Compound; Symmetry; Functional; Result
monoclinic Mn2F7; C2, #5; r²SCAN+rVV10; "conventional cell volume 420.5 Å³; number of formula units Z 4"
rhombohedral GeBi2Te4; R3m, #160; rev-vdW-DF2; unit cell volume (hexagonal axes, Z = 3) 684.1 Å³
rhombohedral Li6Cu7; R-3m, #166; DFT-r2SCAN; unit cell volume (hexagonal axes, Z = 3) 533.5 Å³
SnSi3C2Ge2; Pmm2; DFT-HSE06; "cell volume 130.3 Å³; number of formula units Z 1; volume per atom 16.28 Å³"
orthorhombic AgAl; Pmmn, #59; DFT-r2SCAN; "conventional cell volume 65.23 Å³; number of atoms in the cell 4"
tetragonal NdGaSi; I41md, #109; r²SCAN+rVV10; "unit-cell volume 250.6 Å³; number of formula units Z 4"
trigonal CaMg2Sb2; P-3m1, #164; PET-MAD-S 1.6 (machine-learned potential); unit-cell volume (Z = 1) 142.1 Å³
Cu5Al6; Immm; r²SCAN+rVV10; volume of the conventional unit cell (22 atoms) 297.7 Å³